First-principles data

| formula | symmetry | functional | result |
|---|---|---|---|
| GaAlN2 | I-42d | LDA | cell volume 174.0 Å³; number of formula units Z 4 |
| PbSi4C5 | R3m | PET-OMat-S (machine-learned potential) | cell volume (hexagonal axes, 30 atoms) 357.9 Å³ |
| Hf3ZrO8 | I-42m | MACE-MPA-0 (machine-learned potential) | cell volume 273.7 Å³; number of formula units Z 2 |
| TaMo8 | I4/mmm | HSE06 | cell volume 281.8 Å³; number of atoms in the cell 18 |
| MgHg3S2Te2 | P3m1 | r2SCAN | cell volume 238.1 Å³; number of formula units Z 1 |
| TaW | Cmmm | PBE | cell volume 68.18 Å³; number of atoms in the cell 4; volume per atom 17.04 Å³ |
| Ca2TaN3 | C2/c | PBEsol | cell volume 361.3 Å³; number of formula units Z 4 |
| LiCdSeCl | R3m | PBEsol | cell volume (hexagonal axes) 304.8 Å³; number of atoms in the cell 12 |